Computed values

At the optB86b-vdW level, Al2Te2S3 (C2/m) (at the lattice parameters of Ga2Te2S3) (remark: doubtful) shows a hole mass (harmonic mean over directions) of 0.229 m_e.
At the MS1 level, the (100) surface of VRh2Pt (Ama2) (8.6 Å film) shows a work function of 5.2 eV.
According to DFT (r2SCAN), Rh2CoMn3As3 (Amm2) has a field gradient Vzz (Co) of -0.85 ×10²¹ V/m², a field gradient's asymmetry (Co) of 0.17, a quadrupole coupling size (Co) of 8.59 MHz, a highest NQR line (Co) of 1.83 MHz, a field gradient Vzz (Rh) of 1.37 ×10²¹ V/m² and a field gradient's asymmetry (Rh) of 0.62.
According to MACE-MPA-0 (machine-learned potential), Al6Cu2Co2RhPdHf6 (P-6) has a formation energy of -0.6 eV/atom.
At the r²SCAN+rVV10 level, the C2/c Y2MoO6(010)/P-43m Cu3NbS4(110) interface shows a work of separation of 0.856 J/m², a shortest distance across of 1.86 Å and an interface dipole of -1.01 eV.
According to DFT (r2SCAN), Fe6Si6H (P21) has a largest atomic moment of 1.47 μB, a magnetisation of 0.45 T, a size of the spin polarisation at Fermi level of 42 % and a lead of parallel spins over the best other order of 8 meV per magnetic atom.
According to DFT (r2SCAN), half-Heusler TiNiSn (F-43m) has a powder d of 19.9 pm/V, a largest d with pump and harmonic polarised alike of 27.2 pm/V, a refractive index of 4.631 and a Miller ratio of 0.002 pm/V.
At the r²SCAN shifted to the HSE06 gap level, ReYbSi2O7 (C2) shows a theoretical onset above band gap of 0.04 eV, an onset of direct absorption at 10 per μm of 0.87 eV, a direct absorption at 589 nm of 1.4 per μm and an efficiency of an ideal solar cell 0.5 μm thick by direct absorption of 22.1 %.
According to hybrid DFT (HSE06), Zn2InPN4 (Pmn21) has a volume of 12 Å³/atom.
According to r²SCAN+DMFT at 600 K with a fixed double counting, Mn2CoGe (Imm2) has a resistivity's change with a tenth of the assumed scattering rate of 1 %, a paramagnet's power factor at 600 K by DMFT of 0.0 μW/(cm K²) and a paramagnet's electronic thermal conductivity at 600 K by DMFT of 8.8 W/(m K).
According to r²SCAN+rVV10, Ge18Te44Se38 glass (remark: a learned potential made the glass; this method failed its lab check; its conductivities tend to be low) has a Allen-Feldman thermal conductivity (100 K) of 0.120 W/(m K), a Allen-Feldman thermal conductivity (150 K) of 0.125 W/(m K), a Allen-Feldman thermal conductivity (200 K) of 0.127 W/(m K), a Allen-Feldman thermal conductivity (250 K) of 0.128 W/(m K), a Allen-Feldman thermal conductivity (400 K) of 0.129 W/(m K) and a Allen-Feldman thermal conductivity (500 K) of 0.129 W/(m K).
At the r²SCAN+U level, VSr2O4 (I4/mmm) shows a density of 5.21 g/cm³.
According to DFT (r2SCAN), Y2CuSi3 (Imm2) has a field gradient Vzz (Cu) of -1.12 ×10²¹ V/m², a field gradient's asymmetry (Cu) of 0.25, a quadrupole coupling size (Cu) of 5.98 MHz and a highest NQR line (Cu) of 3.02 MHz.
At the r²SCAN+rVV10 level, CoPt3Te8 (C2/m) shows an interband ε2 (3 eV) of 13 and an interband ε2 (5 eV) of 6.7.
At the DFT (r2SCAN) level, lanthanum pentaphosphide (LaP5) (P21/m) shows an electron density of states mass of 1.6 m_e, an effective density of conduction states at 300 K of 4.9e+19 per cm³, a distance to the next conduction band of 0.38 eV, a hole mass of 0.75 m_e, a hole density of states mass of 0.98 m_e and an effective density of valence states at 300 K of 2.4e+19 per cm³.
According to r²SCAN+rVV10, the P4/nmm SrHBr(001)/F-43m InP(110) interface, coincidence cell 2 has a work of separation of 0.182 J/m², a shortest distance across of 3.42 Å and an interface dipole of -0.0755 eV.
At the r²SCAN shifted to the HSE06 gap level, PdNa6F8 (Fm-3m) shows an onset of direct absorption at 10 per μm of 6.79 eV, a direct absorption at 589 nm of 0.00 per μm and an efficiency of an ideal solar cell 0.5 μm thick by direct absorption of 0.0 %.
At the BLYP+D3 level, ordered K1.5Rb1.5H2Cl (C2) shows a formation energy of -1.1 eV/atom.
At the DFT (r2SCAN) level, Rb2Si4O9 (P63/m) shows a mean Bader charge (Rb) of 0.88 e, a mean Bader charge (Si) of 3.34 e and a mean Bader charge (O) of -1.68 e.
According to r²SCAN and r²SCAN+rVV10, In4CdP4S (R3m) (remark: signs depend on the cell's orientation) has an electrons' part of the Pockels coefficient (r33) of -3.94 pm/V, an electrons' part of the Pockels coefficient (r22) of 2.87 pm/V, an electrons' part of the Pockels coefficient (r51) of 2.00 pm/V and an electrons' part of the Pockels coefficient (r13) of 1.95 pm/V.
According to r²SCAN+U, Cu2CoTi3P6O24 (P1) has a formation energy of -2.4 eV/atom.
According to Boltzmann equation in r²SCAN, WY6O12 (R-3) has a share of the lattice thermal conductivity that is tunnelling between modes at 300 K by the Boltzmann equation in r2SCAN of 11.86 %, a ratio of the best direction's lattice thermal conductivity to the worst's at 300 K by the Boltzmann equation in r2SCAN of 1.33, a lattice thermal conductivity in r2SCAN at 300 K in the worst direction of 4.06 W/(m K), a mean width of the phonons, as a share of their frequency, at 300 K by the Boltzmann equation in r2SCAN of 2.47 % and a mean lattice thermal conductivity at 300 K by the Boltzmann equation in r2SCAN of 4.51 W/(m K).
According to DFT (r2SCAN), AlPt2TiCa (I-4m2) has a states at the Fermi level per eV per atom of its element (Ca 3d) of 0.54, a states at the Fermi level per eV per atom of its element (Ti 3d) of 1.70, a states at the Fermi level per eV per atom of its element (Pt 5d) of 0.27 and a states at the Fermi level per eV per atom of its element (Al 3p) of 0.69.
According to DFT (r2SCAN), GaNb4B (P4/mcc) has a bulk modulus of 197 GPa.
According to DFT (r2SCAN), CuNiYSi2 (I-4m2) has an elastic constant (C11) of 240 GPa, an elastic constant (C12) of 59.9 GPa, an elastic constant (C13) of 103 GPa, an elastic constant (C33) of 223 GPa, an elastic constant (C44) of 90.6 GPa and an elastic constant (C66) of 67.8 GPa.
According to DFT (r2SCAN), Mg14AlBi (Amm2) has a field gradient Vzz (Al) of 1.90 ×10²¹ V/m², a field gradient's asymmetry (Al) of 0.00, a quadrupole coupling size (Al) of 6.74 MHz, a highest NQR line (Al) of 2.02 MHz, a field gradient Vzz (Bi) of -11.4 ×10²¹ V/m² and a field gradient's asymmetry (Bi) of 0.46.
At the r²SCAN+rVV10 level, Y3SbTe2 (I4/mmm) shows a density of 6.11 g/cm³, an energy above competing phases of 9 meV/atom, a cohesive energy of 5.01 eV/atom and a states at Fermi level of 0.43 per eV per atom.
According to hybrid DFT (HSE06), Ru2HfB2 (I4/mmm) has a theoretical band gap of 0.0 eV.
According to DFT (r2SCAN), a crystalline Ru3Al gate on HfSiO4, interfacial oxygen 2 nm⁻² (remark: a learned potential made the glass) has a work function of the parted electrode of 4.931 eV and a unrelaxed work of separation of 1.266 J/m².
At the r²SCAN+rVV10 with HSE06 band edges level, a Cmcm Ta3N5(110)/P3121 GeO2(10-10) junction shows a valence offset (film less substrate) of 2.37 eV and a conduction offset (film less substrate) of -0.82 eV.
According to DFT (r2SCAN), Mg3Li2Si2 (R3m) has a formation energy of -0.2 eV/atom.
According to HSE12, a freestanding sheet of ordered In0.5Ga0.5Se (C2/m) (2-layer stack) has a theoretical band gap of 2.4 eV.